DFT results

Crystal	Space group	Functional	Result
MoIr₃Ni₂	C2/m, monoclinic	MACE-MPA-0 (machine-learned potential)	volume of the unit cell 163.2 Å³; number of formula units Z 2
Pb₂HgTe₃	P3̄m1, trigonal	r2SCAN	volume of the unit cell (Z = 1) 196.1 Å³; volume per atom 32.69 Å³
BaPbZr₂O₆	Pmm2, orthorhombic	r2SCAN	volume of the unit cell (10 atoms) 147.9 Å³
Cs₂Li₂PuO₆	R3̄m, rhombohedral	r2SCAN	volume of the unit cell (hexagonal axes) 572.6 Å³; number of formula units Z 3